Task: estimate the r2SCAN result for monoclinic HfZrFeGe$_{2}$ in C2/m, #12.
Answer: mean Bader charge (Hf) 1.47 e, mean Bader charge (Zr) 1.35 e, mean Bader charge (Fe) -0.29 e and mean Bader charge (Ge) -1.26 e

Task: estimate the r2SCAN result for tetragonal ordered Ba$_{0.25}$Ca$_{0.75}$Zn in P4/mmm, #123.
Answer: mean Bader charge (Ba) 0.98 e, mean Bader charge (Ca) 1.29 e and mean Bader charge (Zn) -1.21 e

Q: What does r2SCAN give for cubic Ti$_{4}$Ni$_{2}$C in Fd-3m, #227?
A: The mean Bader charge (Ti) is 1.33 e, the mean Bader charge (Ni) is -1.59 e and the mean Bader charge (C) is -2.14 e.

Q: What does r2SCAN give for Pr2Ti3O8Cl2 in Pbcn?
A: The mean Bader charge (Pr) is 2.26 e, the mean Bader charge (Ti) is 2.31 e, the mean Bader charge (O) is -1.24 e and the mean Bader charge (Cl) is -0.76 e.

Q: What does r2SCAN give for Cs3ZrF7 in Cm?
A: The mean Bader charge (Cs) is 0.93 e, the mean Bader charge (Zr) is 2.87 e and the mean Bader charge (F) is -0.81 e.

Task: estimate the r2SCAN result for tetragonal Ba$_{2}$Au$_{3}$Ga$_{4}$Si in P-4m2, #115.
Answer: mean Bader charge (Ba) 1.29 e, mean Bader charge (Au) -1.07 e, mean Bader charge (Ga) 0.26 e and mean Bader charge (Si) -0.43 e

Q: What does r2SCAN give for monoclinic Sc$_{2}$Co in C2/m, #12?
A: The mean Bader charge (Sc) is 1.12 e and the mean Bader charge (Co) is -2.24 e.

Q: What does r2SCAN give for orthorhombic TiO(SO$_{4}$)·H$_{2}$O in P2$_{1}$2$_{1}$2$_{1}$, #19?
A: The mean Bader charge (Ti) is 2.41 e, the mean Bader charge (H) is 0.66 e, the mean Bader charge (S) is 4.12 e and the mean Bader charge (O) is -1.31 e.

Q: What does r2SCAN give for Ni4Sn3Sb9 in Cm?
A: The mean Bader charge (Ni) is -0.35 e, the mean Bader charge (Sn) is 0.25 e and the mean Bader charge (Sb) is 0.07 e.

Task: estimate the r²SCAN+rVV10 result for monoclinic Na$_{3}$AlSe$_{3}$ in P2$_{1}$/c, #14.
Answer: mean Bader charge (Na) 0.86 e, mean Bader charge (Al) 2.22 e and mean Bader charge (Se) -1.60 e

Q: What does r2SCAN give for AgGa2Al5 in I4/mmm?
A: The mean Bader charge (Ag) is -0.81 e, the mean Bader charge (Ga) is -0.68 e and the mean Bader charge (Al) is 0.43 e.

Q: What does r²SCAN+rVV10 give for monoclinic C$_{12}$H$_{14}$N$_{2}$O$_{2}$S in P2$_{1}$, #4?
A: The mean Bader charge (C) is 0.26 e, the mean Bader charge (H) is 0.13 e, the mean Bader charge (O) is -1.14 e, the mean Bader charge (N) is -1.26 e and the mean Bader charge (S) is -0.08 e.

Task: estimate the r²SCAN+U result for monoclinic Li$_{4}$NiMn$_{3}$(PO$_{4}$)$_{4}$ in Pm, #6.
Answer: mean Bader charge (Li) 0.91 e, mean Bader charge (Ni) 1.42 e, mean Bader charge (Mn) 1.60 e, mean Bader charge (P) 3.86 e and mean Bader charge (O) -1.58 e

Q: What does r2SCAN give for monoclinic ZrTiIr$_{2}$Sb$_{2}$ in Pm, #6?
A: The mean Bader charge (Zr) is 1.71 e, the mean Bader charge (Ti) is 1.52 e, the mean Bader charge (Ir) is -1.68 e and the mean Bader charge (Sb) is 0.07 e.

Q: What does r2SCAN give for tetragonal Ta$_{4}$Sb in I4/m, #87?
A: The mean Bader charge (Ta) is 0.23 e and the mean Bader charge (Sb) is -0.90 e.

Q: What does r2SCAN give for monoclinic Ca$_{2}$MgSi$_{2}$ in C2/m, #12?
A: The mean Bader charge (Ca) is 1.34 e, the mean Bader charge (Mg) is 1.47 e and the mean Bader charge (Si) is -2.08 e.